Computed values

r²SCAN + SOC run on Na2MgHfSe4 (P2/m) finished: r2SCAN band gap with spin-orbit coupling = 1.14 eV